{"compound": "triclinic H6N4O13", "space_group": "P-1, No. 2", "method": "r2SCAN+rVV10", "rigidity modulus [GPa]": 5, "Young's modulus of elasticity [GPa]": 13}